Formula  Symmetry  System  Functional  Remark  Result
GaTiSbO6  P42nm  -  r²SCAN  -  nearest-neighbour Ti–O distance 1.94 Å; nearest-neighbour Ga–O distance 1.98 Å; nearest-neighbour Sb–O distance 1.98 Å
Sr2(NO3)(OH)3  P-62m  S on O's site, site 3f at 0.81 0 0  r2SCAN with HSE06 band edges  further charges may be stable  transition level (+2/0) above E_v 1.54 eV; transition level (+2/0) below E_c 3.20 eV
BaBi3O4SeCl  P4/nmm  -  r²SCAN  -  calculated density 7.71 g/cm3; signed distance to the hull of all other phases (positive above) 14 meV atom⁻¹; E_coh 4.02 eV atom⁻¹
Cd3Mg3Se2Te4  P3m1, no. 156  -  r²SCAN  -  compression modulus 42 GPa
CrCuS2  R3m, no. 160  -  r2SCAN with spin–orbit coupling  -  magnetocrystalline anisotropy energy per unit volume -0.40 MJ/m³; magnetocrystalline anisotropy energy -0.16 meV per magnetic atom
AgInSe4Sn  I-4, no. 82  -  r2SCAN+rVV10 and r2SCAN  -  electron Fröhlich coupling constant 0.337; polaronic binding energy of a conduction electron 7.2 meV; polaron-renormalized electron effective mass 0.14 m₀; α_h 0.713; hole polaron binding energy 15 meV
Ni5Se8  F-43m, no. 216  -  HSE06  -  computed band gap E_g 0.00 eV
fredrikssonite (BMg2MnO5)  -  -  HSE06  -  computed band gap E_g 2.92 eV